* Fe17H3Sm2 (R-3m): DFT (r2SCAN) distance to the convex hull 126 meV per atom, DOS at E_F 0.49 per eV per atom, unrenormalized Sommerfeld coefficient γ_0 25.3 mJ/(mol K²), crystallographic density D_x 7.72 g/cm3, total mag. moment w/o 4f contribution 43.04 μB per formula unit
* Cs3S4Ta (Pnma): r2SCAN+rVV10 heat capacity at constant volume (50 K) 100.0 J/(mol K), heat capacity at constant volume (100 K) 143.2 J/(mol K), heat capacity at constant volume (200 K) 174.4 J/(mol K), heat capacity at constant volume (298 K) 186.4 J/(mol K), heat capacity at constant volume (600 K) 196.0 J/(mol K), heat capacity at constant volume (1000 K) 198.4 J/(mol K)
* Heusler AlCo2Hf: DFT (r2SCAN) distance to the convex hull 0.0 meV per atom, cohesive energy per atom 5.41 eV/atom, DOS at E_F 0.23 per eV per atom, unrenormalized Sommerfeld coefficient γ_0 2.16 mJ/(mol K²), crystallographic density D_x 9.80 g/cm3, spin-orbit-corrected formation energy per atom -0.558 eV/atom
* NiSe (P63/m): PBEsol+DMFT linear specific heat coefficient γ 3.610 mJ/(mol K²)
* WNb (P21/m): PBEsol+DMFT linear specific heat coefficient γ 3.106 mJ/(mol K²)
* La6Sb2Se3Si (C2/m): r2SCAN+rVV10 distance to the convex hull 27 meV per atom, cohesive energy per atom 5.45 eV/atom, DOS at E_F 0.35 per eV per atom, unrenormalized Sommerfeld coefficient γ_0 10.0 mJ/(mol K²), crystallographic density D_x 6.02 g/cm3, spin-orbit-corrected formation energy per atom -1.795 eV/atom
* In2NbPd9 (P4/mmm): DFT (r2SCAN) distance to the convex hull 0.0 meV per atom, cohesive energy per atom 4.52 eV/atom, DOS at E_F 0.25 per eV per atom, unrenormalized Sommerfeld coefficient γ_0 7.1 mJ/(mol K²), crystallographic density D_x 11.26 g/cm3
* Ba6GeSn2 (P-62m): DFT (r2SCAN) distance to the convex hull 35 meV per atom, cohesive energy per atom 3.20 eV/atom, DOS at E_F 0.02 per eV per atom, unrenormalized Sommerfeld coefficient γ_0 0.45 mJ/(mol K²), crystallographic density D_x 4.94 g/cm3, spin-orbit-corrected formation energy per atom -0.692 eV/atom
* AlPt5 (Cmmm): DFT (r2SCAN) distance to the convex hull 6 meV per atom, cohesive energy per atom 5.82 eV/atom, DOS at E_F 0.86 per eV per atom, unrenormalized Sommerfeld coefficient γ_0 12.24 mJ/(mol K²), crystallographic density D_x 18.58 g/cm3, spin-orbit-corrected formation energy per atom -0.471 eV/atom
* SiZn8 (I4/mmm): DFT (r2SCAN) distance to the convex hull 114 meV per atom, cohesive energy per atom 1.71 eV/atom, DOS at E_F 0.28 per eV per atom, unrenormalized Sommerfeld coefficient γ_0 5.94 mJ/(mol K²), crystallographic density D_x 7.03 g/cm3
* Ga2In4Mg5 (Pbam): DFT (r2SCAN) distance to the convex hull 32 meV per atom, cohesive energy per atom 2.28 eV/atom, DOS at E_F 0.32 per eV per atom, unrenormalized Sommerfeld coefficient γ_0 8.2 mJ/(mol K²), crystallographic density D_x 4.98 g/cm3
* CoPt4Ni (P4/mmm): PBEsol+DMFT linear specific heat coefficient γ 76.26 mJ/(mol K²)
* LaNiGe2 (Cmcm): DFT (r2SCAN) distance to the convex hull 0.0 meV per atom, cohesive energy per atom 4.90 eV/atom, DOS at E_F 0.45 per eV per atom, unrenormalized Sommerfeld coefficient γ_0 4.24 mJ/(mol K²), crystallographic density D_x 7.36 g/cm3
* MoFeB (Cmcm): DFT (r2SCAN) distance to the convex hull 54 meV per atom, cohesive energy per atom 5.82 eV/atom, DOS at E_F 0.43 per eV per atom, unrenormalized Sommerfeld coefficient γ_0 3.06 mJ/(mol K²), crystallographic density D_x 8.31 g/cm3
* Al3SiSr4 (Pmm2): DFT (r2SCAN) distance to the convex hull 51 meV per atom, cohesive energy per atom 3.13 eV/atom, DOS at E_F 0.68 per eV per atom, unrenormalized Sommerfeld coefficient γ_0 12.88 mJ/(mol K²), crystallographic density D_x 2.97 g/cm3
* Br5Pr2 (P21/m): r2SCAN+rVV10 S_vib(50 K) 48.3 J/(mol K), S_vib(100 K) 126.7 J/(mol K), S_vib(200 K) 233.8 J/(mol K), S_vib(298 K) 301.0 J/(mol K), S_vib(600 K) 421.4 J/(mol K), S_vib(1000 K) 509.6 J/(mol K)